Compound	Space group	Functional	Remark	Result
Ce3Bi2S	Immm	DFT-r2SCAN	the magnetic order is undecided	net magnetic moment 3.45 μB/formula unit
Mo3 Pt1 Se8	R-3, #148	WC	another spin order may be lower	net moment per formula unit 3.76 μB
Bi1 La2 N1	P4/nmm, #129	DFT-r2SCAN	-	net moment per formula unit 0.00 μB
iron tellurate	P42/mnm, #136	PBE+U	not the ground state	total magnetic moment per formula unit 9.94 μB